DFT results

r2SCAN with HSE06 band edges gives MnSi/H-terminated diamond(100) (remark: this method failed its lab check) an electron barrier of 4.93 eV and a hole barrier of 0.37 eV. r2SCAN+rVV10 with HSE06 band edges predicts that hexagonal La(0001)/orthorhombic Zn2SnO4(001) [spinel (100)] (remark: this method failed a lab check: a barrier's change between two metals on one substrate) has an electron barrier of -0.197 eV and a hole barrier of 3.01 eV. hybrid DFT (HSE06) predicts that B2 Ta2 V1 [P4/mbm] (remark: without LO-TO splitting) has a highest zone-center phonon of 700 cm-1. optB86b-vdW predicts that Sc1 Si1 Ti1 [P4/nmm] has a volume of 17.8 Å³/atom.